Simulation summary

When tetragonal V<sub>4</sub>Co<sub>5</sub>Sb<sub>5</sub> (#82) is calculated with PET-OMat-S (machine-learned potential), the elastic modulus C<sub>44</sub> is 57.53 GPa, the ν<sub>VRH</sub> is 0.281, the longitudinal wave speed c<sub>L</sub> in a polycrystal is 5.182 km/s, the isotropic aggregate V<sub>S</sub> is 2.859 km/s and the Debye temperature from elastic constants is 368.5 K.